LaYV2O8 (I-4m2)
functional: PBEsol+U
remark: doubtful: it includes the strain energy of another functional's geometry
alloy formation enthalpy from the I41/amd parent compounds LaVO4 and YVO4: 17.46 meV per atom